- monoclinic Cr$_{2}$Fe$_{5}$Pd$_{3}$ intermetallic (No. 10): DFT-r2SCAN (remark: doubtful) unit cell volume 134.6 Å³, number of formula units Z 1, volume per atom 13.46 Å³
- rhombohedral Bi$_{2}$Sb$_{2}$Te$_{3}$ (No. 166): r2SCAN+rVV10 unit cell volume (hexagonal axes) 701.2 Å³, number of formula units Z 3
- hexagonal zirconium lithium aluminum carbide Zr$_{4}$LiAlC$_{2}$ (No. 187): DFT-PBE volume of the unit cell 146.0 Å³, number of formula units Z 1
- Cu (Fm-3m): DFT-PBE volume of the unit cell (4 atoms) 47.80 Å³, volume per atom 11.95 Å³
- tetragonal potassium indium bromide K$_{3}$In$_{2}$Br$_{5}$ (No. 139): CAM-B3LYP cell volume V (Z = 2) 758.5 Å³, volume per atom 37.93 Å³
- rhombohedral sodium strontium bismuth oxide NaSr$_{3}$BiO$_{6}$ (No. 167): MACE-MPA-0 (machine-learned potential) unit cell volume (hexagonal axes) 1047 Å³, number of atoms in the cell 66
- AuAg4 (R-3m): DFT-PBEsol cell volume (hexagonal axes, Z = 3) 250.2 Å³
- L10 FeNi: CHGNet 0.3.0 (machine-learned potential) unit cell volume 22.38 Å³, number of formula units Z 1, volume per atom 11.19 Å³
- NiSn4 (P3121): DFT-r2SCAN volume of the unit cell 343.6 Å³, number of atoms in the cell 15
- rhombohedral CaCNSb (No. 160): MACE-MPA-0 (machine-learned potential) volume of the conventional unit cell (hexagonal axes, 12 atoms) 262.9 Å³
- tetragonal MoIr intermetallic (No. 123): vdW-DF2 volume of the unit cell 32.23 Å³, number of atoms in the cell 2
- tetragonal zirconium titanium palladium oxide ZrTi$_{2}$PdO (No. 140): DFT-r2SCAN volume of the unit cell (Z = 4) 294.2 Å³, volume per atom 14.71 Å³
- tetragonal ordered In$_{0.25}$Ga$_{0.25}$Al$_{0.5}$N (P$\bar{4}$2m): DFT-PBE unit cell volume (8 atoms) 97.10 Å³, volume per atom 12.14 Å³
- tetragonal lutetium nickel borocarbide (No. 139): RPBE unit cell volume (12 atoms) 130.7 Å³
- trigonal Sn$_{2}$Se$_{3}$Te (No. 164): r2SCAN+D3(BJ) conventional cell volume 333.2 Å³, number of formula units Z 2
- cubic MgNbZnNi intermetallic (No. 216): DFT-r2SCAN unit-cell volume 237.9 Å³, number of formula units Z 4
- cubic WCu intermetallic (No. 221): EAM (force field) unit cell volume (Z = 1) 28.05 Å³, volume per atom 14.03 Å³
- monoclinic tantalum niobium nitride TaNb$_{4}$N$_{5}$ (No. 12): DFT-PBEsol unit cell volume 210.6 Å³, number of formula units Z 2
- orthorhombic indium gallium aluminum antimonide In$_{2}$GaAlSb$_{4}$ (No. 25): DFT (LDA) unit cell volume 247.0 Å³, number of atoms in the cell 8
- orthorhombic Ga$_{2}$ZnSiN$_{4}$ (No. 25): DFT-PBEsol unit cell volume 87.04 Å³, number of atoms in the cell 8
- orthorhombic magnesium cobalt gallium oxide MgCoGa$_{3}$O$_{7}$ (No. 67): PBE+U volume of the unit cell (Z = 4) 632.2 Å³, volume per atom 13.17 Å³
- orthorhombic nickel diselenide (No. 58): r2SCAN+rVV10 conventional cell volume (18 atoms) 321.8 Å³
- Mn2FeO3 (P-3m1): DFT-PBE unit-cell volume (Z = 1) 63.43 Å³, volume per atom 10.57 Å³
- tetragonal Ni$_{5}$Rh$_{2}$Ir intermetallic (No. 139): DFT-r2SCAN conventional cell volume 193.1 Å³, number of formula units Z 2
- cubic mercury(II) fluoride (No. 225): DFT-PBEsol volume of the unit cell (Z = 4) 170.7 Å³
- tetragonal Pb$_{2}$AgLiTe$_{2}$F$_{2}$ (No. 115): DFT-r2SCAN unit cell volume 178.9 Å³, number of atoms in the cell 8
- orthorhombic lanthanum nickel lithium germanide La$_{2}$NiLiGe$_{4}$ (No. 38): SevenNet-0 (machine-learned potential) unit cell volume (Z = 2) 323.3 Å³, volume per atom 20.20 Å³
- monoclinic Ag$_{3}$Au$_{3}$In$_{2}$ intermetallic (No. 5): MACE-MPA-0 (machine-learned potential) unit cell volume 605.8 Å³, number of atoms in the cell 32
- cubic perovskite CaSnO3 (Pm-3m): revTPSS volume of the unit cell (Z = 1) 66.76 Å³
- tetragonal magnesium zinc selenide Mg$_{2}$Zn$_{3}$Se$_{5}$ (No. 119): PET-OMAD-S (machine-learned potential) unit cell volume 476.8 Å³, number of formula units Z 2
- rhombohedral Cd$_{2}$Li$_{2}$NP (No. 160): PET-OMat-S (machine-learned potential) unit cell volume (hexagonal axes) 289.1 Å³, number of formula units Z 3
- ScAuS2 (R-3m): DFT-HSE06 conventional cell volume (hexagonal axes) 276.0 Å³, number of formula units Z 3